When the tetragonal ZrO2(001)/cubic TaC(100) interface is calculated with r2SCAN+rVV10 (remark: an idealized interface; this method failed its lab check), the inverse interface capacitance with relaxed ions is -0.9 m²/F and the added equivalent oxide thickness with relaxed ions is -0.3 Å.